Within PBEsol, TiHfSe4 (Pc) is found to have a unit-cell volume of 250.8 Å³ and a number of formula units Z of 2.
In2PAs (Cm) was studied in PET-OMat-S (machine-learned potential), where its cell volume V (16 atoms) equals 448.0 Å³.
Zn5Ni6Si (Immm) was studied in r2SCAN, where its unit-cell volume equals 274.8 Å³ and its number of formula units Z equals 2.
Within PBE, Ca3SiGe5 (R3) is found to have a unit-cell volume (hexagonal axes, 27 atoms) of 632.1 Å³.
Within PBEsol+D3(BJ), InAlO3 (R32) is found to have a unit cell volume (hexagonal axes, Z = 6) of 312.4 Å³.
SnBi2Te4 (Cmcm) was studied in r2SCAN+rVV10, where its unit cell volume equals 967.7 Å³ and its number of atoms in the cell equals 28.
Within r2SCAN, ScRh2In (P4/mmm) is found to have a unit-cell volume of 65.20 Å³ and a number of formula units Z of 1.
Within PBEsol, Cd8Te3Se4S (Cm) is found to have a volume of the conventional unit cell of 957.5 Å³, a number of formula units Z of 2 and a volume per atom of 29.92 Å³.
NiMg3O4 (Cmmm) was studied in PBEsol, where its volume of the conventional unit cell (16 atoms) equals 147.3 Å³.
NaYF4 (R-3m) was studied in PET-OMat-S (machine-learned potential), where its volume of the unit cell (hexagonal axes, Z = 3) equals 259.1 Å³.
Within PBEsol, AlNa2BC2 (P-6m2) is found to have a unit cell volume of 74.81 Å³, a number of atoms in the cell of 6 and a volume per atom of 12.47 Å³.
Within r2SCAN, CuLi3Cl4 (R3m) is found to have a volume of the unit cell (hexagonal axes, 24 atoms) of 480.7 Å³ and a volume per atom of 20.03 Å³.
Within r2SCAN, spinel nickel(II) chromite (Fd-3m) is found to have a volume of the unit cell (Z = 8) of 571.2 Å³.
zinc metasilicate (R32) was studied in PBEsol, where its unit cell volume (hexagonal axes, Z = 6) equals 267.4 Å³ and its volume per atom equals 8.913 Å³.
Within r2SCAN, MoRuGe (Pnma) is found to have a unit cell volume (12 atoms) of 177.6 Å³.
Within SevenNet-l3i5+D3(BJ) (machine-learned potential), SbGaSe2Te (R3m) is found to have a cell volume (hexagonal axes, 15 atoms) of 372.7 Å³ and a volume per atom of 24.85 Å³.